Simulation summary

Fe3Co4 [C2/m] was studied in r²SCAN, where its unit-cell volume (14 atoms) equals 158.5 Å³.

ordered W₀.₅Mo₀.₅O₃ [Cmcm] was studied in PBE, where its unit-cell volume equals 462.0 Å³ and its number of atoms in the cell equals 32.

MoSi2-type FeAl₂ was studied in PBE, where its unit-cell volume equals 76.74 Å³ and its number of atoms in the cell equals 6.

AlGaSi₂O₆ [P31m] was studied in r²SCAN, where its unit-cell volume equals 113.5 Å³ and its number of formula units Z equals 1.

Within PBE+D3(BJ), HfSnS₂Se₂ [Cm] is found to have a unit-cell volume (12 atoms) of 286.9 Å³.

IrSn₂ [Fm-3m] was studied in PET-OMATPES (a learned potential that was trained on r²SCAN), at its own relaxed structure and not DFT's, where its unit-cell volume (Z = 4) equals 258.0 Å³.

Within r²SCAN, IrPbSn [F-43m] is found to have a unit-cell volume of 275.4 Å³ and a number of atoms in the cell of 12.

Within r²SCAN, LiNiBe₂ [Fm-3m] is found to have a unit-cell volume (Z = 4) of 147.7 Å³ and a volume per atom of 9.230 Å³.

Ti₄CuAu₃ [Pmm2] was studied in PBEsol, where its unit-cell volume equals 125.5 Å³ and its number of atoms in the cell equals 8.

KPr₃Te₄ [P6₃/mmc] was studied in r²SCAN+rVV10, where its unit-cell volume (Z = 2) equals 559.5 Å³ and its volume per atom equals 34.97 Å³.

Within rVV10, AgBrCl [P21/m] is found to have a unit-cell volume of 157.5 Å³ and a number of atoms in the cell of 6.

lanthanum orthotantalate (LaTaO₄) [P-4m2] was studied in SevenNet-l3i5+D3(BJ) (machine-learned potential) (remark: doubtful), where its unit-cell volume equals 67.60 Å³ and its number of atoms in the cell equals 6.

Within r²SCAN, TiSi₅O₁₂ [C2] is found to have a unit-cell volume (36 atoms) of 480.2 Å³.

Within PBEsol, CoCu₅ [P2/m] is found to have a unit-cell volume of 66.83 Å³, a number of formula units Z of 1 and a volume per atom of 11.14 Å³.

Al₇C [P2₁/c] was studied in r²SCAN, where its unit-cell volume equals 960.6 Å³ and its number of formula units Z equals 8.

Within PET-OMat-S (machine-learned potential), CuTl₂PS₂ [I-4m2] is found to have a unit-cell volume (Z = 2) of 296.6 Å³.